When Ce4Co2Sn5 (No. 12) is calculated with r²SCAN, the energy above hull is 41 meV/atom, the cohesive energy is 4.37 eV/atom, the states at Fermi level is 0.55 per eV per atom, the unenhanced Sommerfeld coefficient is 14.3 mJ/(mol K²), the density is 7.50 g/cm³ and the formation energy with spin-orbit coupling is -0.586 eV/atom.

When Tb2Ni12As7 (P-6) is calculated with r²SCAN, the energy above hull is 0.0 meV/atom, the states at Fermi level is 0.51 per eV per atom, the unenhanced Sommerfeld coefficient is 25.2 mJ/(mol K²) and the density is 9.02 g/cm³.

When Sc2Co2Si (No. 15) is calculated with r²SCAN, the energy above hull is 80 meV/atom, the cohesive energy is 4.94 eV/atom, the states at Fermi level is 0.46 per eV per atom, the unenhanced Sommerfeld coefficient is 5.35 mJ/(mol K²) and the density is 5.16 g/cm³.

When Cu2PtSn (No. 59) is calculated with r²SCAN, the energy above hull is 117 meV/atom, the cohesive energy is 4.37 eV/atom, the states at Fermi level is 0.36 per eV per atom, the unenhanced Sommerfeld coefficient is 3.44 mJ/(mol K²), the density is 12.34 g/cm³ and the formation energy with spin-orbit coupling is -0.167 eV/atom.